DFT results

- tetragonal Zn₄BeO₅ in I4̄: r²SCAN density 5.50 g cm⁻³, decomposition energy ΔEd (compound minus competing phases) 33 meV per atom, cohesive energy Ec 4.26 eV/atom
- tetragonal Nd₂Ni₂In in P4/mbm: r²SCAN (remark: metallic, and in good metals electrons carry most of the heat) K/μ 2.34, longitudinal sound velocity vL 3.87 km s⁻¹, transverse wave speed cT 2.02 km s⁻¹, mean sound speed 2.26 km s⁻¹, θD 242 K, κph,min 0.57 W/m·K
- rhombohedral calcium uranate, at 300 K: r²SCAN cutoff frequency for 50% of the phonon heat transport 86 cm-1, cutoff frequency for 90% of the phonon heat transport 325 cm-1
- film of Sb(0001) (R3̄m) on Mg₂Si(111) (Fm3̄m): r2SCAN+rVV10 with HSE06 band edges (remark: this method failed a lab check: a barrier's change between two metals on one substrate) Ec − EF at the interface 0.46 eV, EF − Ev at the interface 0.08 eV
- monoclinic La₃Ga₄Al₇ in C2/m: r²SCAN elastic constant C11 139 GPa, elastic constant C12 42.1 GPa, elastic constant C13 28.5 GPa, elastic constant C22 133 GPa, elastic constant C23 55.6 GPa, elastic constant C33 141 GPa
- CaBi2F12 in P-1: r2SCAN+rVV10 maximum phonon wavenumber 617 cm-1, highest LO phonon frequency at Γ 617 cm-1, average phonon frequency 264 cm-1, first-moment Debye temperature 506 K, maximum phonon gap width Δω_max 122 cm-1, zero-point energy (ZPE) 49.1 meV per atom
- TiW(100) (Fd3̄m) [bcc (100)]/Si₂N₂O(110) (Cmc2₁): r2SCAN+rVV10 shortest interfacial contact distance 2.00 Å, interface dipole -0.55 eV
- P3221 SiO2(01-11) on F-43m CdS(110): r2SCAN+rVV10 shortest interfacial contact distance 2.03 Å
- beta-strontium orthosilicate, substitutional fluorine impurity at the oxygen site (F_O), site 4e at 0.29 0.0 0.57: r2SCAN with HSE06 band edges N_unpaired (q = +1) 0.00, N_unpaired (q = 0) 1, N_unpaired (q = -1) 0.00
- orthorhombic potassium tellurate in Fddd: r²SCAN average net Bader charge per K atom 0.88 e, average net Bader charge per Te atom 3.12 e, average net Bader charge per O atom -1.22 e
- Nb4Mn4Ru4AlGa3 in P-43m: MACE-MPA-0 (machine-learned potential) ΔEf -0.3 eV/atom
- triclinic C₁₀H₁₂N₂O₄S in P1̄: r2SCAN+rVV10 hole effective mass at 4 degrees from the crystallographic a direction 3.3 m_0, m* of holes at 3° from the normal to (001) 35 m_0